Simulation summary

formula, symmetry, method, remark, result
CoTmC2, Amm2, r²SCAN, -, mean Bader basin volume V_Bader of Tm 13.0 Å3; mean Bader basin volume V_Bader of Co 12.0 Å3; mean Bader basin volume V_Bader of C 10.3 Å3
P-6m2 tungsten carbide (10-11) deposited on R-3m La2GeI2 (0001), -, r²SCAN+rVV10, this method failed a lab check: work of separation, work of separation 0.79 J m⁻²